crystal & space group & functional & result \\
\hline
AuIn3As2Te2 & P-4m2 & PBEsol & unit cell volume (Z = 1) 242.1 Å³ \\
CsTl$_{2}$Cl$_{3}$ (cesium thallium chloride) & Cmcm & PBE & cell volume V 885.1 Å³; number of atoms in the cell 24 \\